Calculated properties

Task: estimate the r2SCAN result for LiMg2Ga (space group Fm-3m).
Answer: volume of the unit cell (Z = 4) 288.5 Å³ and volume per atom 18.03 Å³

Task: estimate the PBEsol result for HfZr4N5 (space group I4/m).
Answer: volume of the unit cell 234.1 Å³ and number of formula units Z 2

Q: What does r2SCAN give for Ru3B (space group P6322)?
A: The volume of the unit cell (Z = 2) is 98.48 Å³.

Q: What does SevenNet-0 (machine-learned potential) give for La2WO6 (space group P212121)?
A: The volume of the unit cell is 551.3 Å³ and the number of formula units Z is 4.

Task: estimate the SevenNet-0 (machine-learned potential) result for RuPtO4 (space group Cmmm).
Answer: volume of the unit cell (Z = 2) 133.0 Å³

Q: What does r2SCAN give for CeY2Fe9 (space group R-3m)?
A: The volume of the unit cell (hexagonal axes, Z = 3) is 570.6 Å³ and the volume per atom is 15.85 Å³.

Task: estimate the PBE+D3(BJ) result for BeZnSe2 (space group P3m1).
Answer: volume of the unit cell (Z = 1) 78.55 Å³

Q: What does PBE give for ScAs (scandium monoarsenide) (space group F-43m)?
A: The volume of the unit cell (Z = 4) is 228.7 Å³.

Q: What does mBEEF give for Ba3Zr2PbO9 (space group P-3m1)?
A: The volume of the unit cell (Z = 1) is 228.0 Å³.

Q: What does MACE-MPA-0 (machine-learned potential) give for TiCu3O4 (space group Cm)?
A: The volume of the unit cell is 211.5 Å³, the number of formula units Z is 2 and the volume per atom is 13.22 Å³.

Task: estimate the r2SCAN result for Ti3Rh2Au3 (space group P-62m).
Answer: volume of the unit cell 128.7 Å³, number of atoms in the cell 8 and volume per atom 16.09 Å³

Q: What does r2SCAN give for Sc4Ti3SnO14 (space group R-3m)?
A: The volume of the unit cell (hexagonal axes) is 723.4 Å³ and the number of atoms in the cell is 66.

Task: estimate the r2SCAN result for WGe2 (tungsten digermanide) (space group P6222).
Answer: volume of the unit cell 135.6 Å³ and number of formula units Z 3

Q: What does r2SCAN+rVV10 give for BaGeO3 (barium metagermanate) (space group R32)?
A: The volume of the unit cell (hexagonal axes) is 416.1 Å³ and the number of formula units Z is 6.

Q: What does HSE06 give for Na2CdGeS4 (space group I-4)?
A: The volume of the unit cell (Z = 2) is 403.8 Å³.

Task: estimate the r2SCAN result for Ta2ZnGa2Al3 (space group P-4m2).
Answer: volume of the unit cell 124.5 Å³ and number of formula units Z 1

Q: What does r2SCAN+rVV10 give for Sn2SeS (space group Pmc21)?
A: The volume of the unit cell is 207.6 Å³ and the number of atoms in the cell is 8.

Q: What does PET-OMat-S (machine-learned potential) give for Na2Ag2Sb4Se7S (space group Cm)?
A: The volume of the unit cell is 802.4 Å³ and the number of formula units Z is 2.

Task: estimate the r2SCAN result for PaNiAg4 (space group Cmcm).
Answer: volume of the unit cell (96 atoms) 1685 Å³

Q: What does r2SCAN give for Lu4InN3 (space group P63/mmc)?
A: The volume of the unit cell (Z = 2) is 259.4 Å³.

Task: estimate the PET-OMat-S (machine-learned potential) result for Lu6ZnInC2 (space group P4/mmm).
Answer: volume of the unit cell 216.1 Å³, number of atoms in the cell 10 and volume per atom 21.61 Å³

Task: estimate the r2SCAN+rVV10 result for (H3O)Br·H2O (space group P-1).
Answer: volume of the unit cell (16 atoms) 169.9 Å³

Q: What does MS2 give for Li2TaNbO6 (space group I4mm)?
A: The volume of the unit cell is 251.9 Å³ and the number of atoms in the cell is 20.

Task: estimate the TM result for Sr2RhAg (space group P4/mmm).
Answer: volume of the unit cell (Z = 1) 102.5 Å³